Computed values

Crystal & Symmetry & System & experimental value & Method & Result \\
\hline
SnTe2Se6 & C2/m & - & - & r2SCAN+rVV10 & formation enthalpy -0.14 eV per atom \\
Sr3In4O9 & R32 & - & - & r2SCAN & average volume per atom 14.8 A^3/atom \\
Li2SrCaCuPN4 & P21 & - & - & HSE06 & computed Eg (direct) 3.38 eV; computed band gap including spin-orbit coupling 3.02 eV; crystallographic density Dx 3.92 g/cm3; ΔE vs. competing phases 79 meV per atom \\
SmBO3 & P-1 & Eu on Sm's site, site 2i at 0.44 0.22 0.81 & - & r2SCAN with HSE06 band edges & emission linewidth at 300 K for hole capture by the -1 charge state 0.62 eV \\
BaSrCuGe2Si & Fmmm & - & - & r2SCAN & mean Bader basin volume V_Bader of Ba 26.9 Å³; mean Bader basin volume V_Bader of Sr 20.7 Å³; mean Bader basin volume V_Bader of Cu 20.0 Å³; mean Bader basin volume V_Bader of Ge 27.9 Å³; mean Bader basin volume V_Bader of Si 25.8 Å³ \\
Cs2Li2TiO4 & P-1 & n-type carriers & - & r2SCAN + SOC & peak thermoelectric power factor per relaxation time at 300 K 3.4 ×10¹⁰ W/(m K² s); peak thermoelectric power factor per relaxation time at 600 K 8.1 ×10¹⁰ W/(m K² s); peak thermoelectric power factor per relaxation time at 900 K 12 ×10¹⁰ W/(m K² s) \\
Pb2MnReO6 & I4mm & - & - & r2SCAN+U & EFG Vzz (Pb) -15.8 ×10²¹ V/m²; EFG asymmetry (Pb) 0.52; EFG Vzz (Mn) -0.125 ×10²¹ V/m²; EFG asymmetry (Mn) 0.00; magnitude of CQ(Mn) 1.00 MHz; highest-frequency Mn NQR line 0.300 MHz \\
FeTiF6 & Immm & - & - & r2SCAN+U & TN 3.3 K; T_ord (mean field) 6.6 K; TCW -7.2 K \\
MoNiGa & Imma & - & - & r2SCAN & reflectance (λ = 450 nm) 56 %; reflectance (λ = 550 nm) 58 %; reflectance (λ = 633 nm) 60 %; reflectance (λ = 650 nm) 60 % \\
C11b MoSi2 & - & - & bulk modulus = 188.7 GPa (tetragonal, 298 K, sample density 5.966 g/cm3, about 95% dense) & SCAN & bulk modulus K 219 GPa \\
alpha-B & R-3m & at 5 GPa & B (phase not stated) at ambient pressure: band gap = 1.55 eV (298 K) & DD-RSH-CAM & computed E_gap 2.01 eV \\
Li3Ba2TaN4(100) surface & C2/c & top layer Li, then Ba, from the bulk band edges & - & HSE06 & surface ionisation energy 3.07 eV \\